Simulation summary

Crystal & Space group & Theory & Bulk modulus [GPa] \\
\hline
Zn3ScInSe6 & R3 & SevenNet-0 (machine-learned potential) & 32 \\
YNiBN & P4/nmm, no. 129 & DFT-r2SCAN & 193 \\
Pb$_2$HgSSe$_2$ & Cmc2$_1$, no. 36 & DFT (LDA) & 46 \\
Ni5Sn & C2/m & DFT-r2SCAN & 188 \\